Computed values

When yttrium tantalate (Cmc2_1) is calculated with HSE06, the volume of the conventional unit cell (Z = 4) is 316.1 Å³.
We ran HSE06 on Li2Se2 (P-1) and found that its unit cell volume is 84.12 Å³, its number of atoms in the cell is 4 and its volume per atom is 21.03 Å³.
When ordered Hf0.5Zr0.5O2 (P2_1/c) is calculated with CHGNet 0.3.0 (machine-learned potential), the unit cell volume is 156.3 Å³, the number of atoms in the cell is 12 and the volume per atom is 13.02 Å³.
We ran PET-OMat-S (machine-learned potential) on Ac2SeSBr2 (P-4m2) and found that its unit-cell volume is 201.1 Å³ and its number of formula units Z is 1.
When LaV15F48 (lanthanum vanadium fluoride) (R-3) is calculated with HSE06, the volume of the conventional unit cell (hexagonal axes, Z = 3) is 2667 Å³.
We ran r²SCAN on orthorhombic CuS (Cmcm) and found that its cell volume is 402.0 Å³ and its number of atoms in the cell is 24.
When HfCo3P2 (hafnium cobalt phosphide) (P6/mmm) is calculated with MACE-MPA-0 (machine-learned potential), the unit cell volume (6 atoms) is 71.02 Å³ and the volume per atom is 11.84 Å³.
We ran r²SCAN on Nb3Si (niobium silicide) (I-42m) and found that its volume of the conventional unit cell (Z = 8) is 541.8 Å³.
When intermetallic PdZn2 (P-3m1) is calculated with r²SCAN, the volume of the conventional unit cell (Z = 1) is 43.35 Å³ and the volume per atom is 14.45 Å³.
When In6AlN7 (C2/m) is calculated with GGA-PBE, the unit cell volume (28 atoms) is 348.3 Å³.
We ran PET-OMat-S (machine-learned potential) on intermetallic Mg5Ni (P4/mmm) and found that its unit cell volume (6 atoms) is 117.5 Å³.
When Ni3Ru4 (C2/m) is calculated with GGA-PBE, the unit cell volume (14 atoms) is 176.3 Å³ and the volume per atom is 12.59 Å³.
We ran r²SCAN on Bi2O2(CN2) (Fmmm) and found that its unit cell volume (Z = 4) is 421.4 Å³.
We ran PBE+U on Mn3CdTeO8 (Fdd2) and found that its unit cell volume is 1406 Å³, its number of formula units Z is 8 and its volume per atom is 13.52 Å³.
We ran PET-OMat-S (machine-learned potential) on Rb3Na2I5 (rubidium sodium iodide) (Immm) and found that its conventional cell volume is 870.0 Å³ and its number of formula units Z is 2.
When intermetallic CoMgIn3 (Pm-3m) is calculated with r²SCAN, the conventional cell volume (5 atoms) is 118.5 Å³.
We ran r2SCAN+rVV10 on SiCl2 (Pnma) and found that its cell volume V is 325.9 Å³, its number of atoms in the cell is 12 and its volume per atom is 27.16 Å³.
When Pd7InGe2 (I4/mmm) is calculated with r²SCAN, the unit cell volume is 323.6 Å³ and the number of atoms in the cell is 20.
When Hg4ZnSeTe4 (I-4) is calculated with GGA-PBE, the conventional cell volume is 677.7 Å³ and the number of formula units Z is 2.
When TaCoTi (P3m1) is calculated with GGA-PBE, the volume of the conventional unit cell is 45.33 Å³ and the number of atoms in the cell is 3.
We ran GAM on intermetallic Ta4VWMn2 (P4/mmm) and found that its unit cell volume is 123.1 Å³ and its number of formula units Z is 1.
When ferroselite (iron diselenide) is calculated with MACE-MPA-0 (machine-learned potential), the volume of the conventional unit cell is 97.97 Å³ and the number of formula units Z is 2.
When PbTe2 (lead telluride) (I4/mcm) is calculated with GGA-PBEsol, the unit-cell volume is 385.2 Å³ and the number of formula units Z is 4.
We ran r²SCAN on Mg2VO4Cl (Pbcm) and found that its unit cell volume is 474.6 Å³ and its number of formula units Z is 4.
When La4Y3AlO12 (lanthanum yttrium aluminum oxide) (P-1) is calculated with GGA-PBEsol, the conventional cell volume (20 atoms) is 280.0 Å³.
We ran r²SCAN on tungsten aluminum boride (Cmcm) and found that its unit cell volume is 138.2 Å³, its number of formula units Z is 4 and its volume per atom is 11.52 Å³.
We ran r2SCAN+rVV10 on MoOBrCl3 (P1) and found that its unit-cell volume (12 atoms) is 284.1 Å³.
When Ni2VSi3 (nickel vanadium silicide) (P-4m2) is calculated with PET-OMat-S (machine-learned potential), the cell volume V is 81.14 Å³ and the number of formula units Z is 1.
When La2ZnO4 (I4/mmm) is calculated with HSE06, the cell volume (Z = 2) is 204.2 Å³.
We ran PBE+D3(BJ) on ZrPI (P3m1) and found that its conventional cell volume (Z = 1) is 78.93 Å³.
We ran SevenNet-l3i5 (machine-learned potential) on In2MnHfTiS6 (C2) and found that its unit cell volume (Z = 2) is 503.9 Å³.
We ran r2SCAN+rVV10 on GeV2S7 (P-3m1) and found that its cell volume V (10 atoms) is 181.7 Å³ and its volume per atom is 18.17 Å³.